Calculated properties

| crystal | space group | functional | formation energy [eV/atom] |
|---|---|---|---|
| tetragonal Na3MoO4Cl | P4/nmm, tetragonal | revPBE | -1.97 |
| orthorhombic Ta3P4 | Immm, orthorhombic | MS-PBEl | -0.60 |
| Na4PaNp3Se8 | R-3m | r2SCAN+rVV10 | -1.67 |
| tetragonal Ta2WTi2 | I4mm, tetragonal | GGA-PBEsol | 0.06 |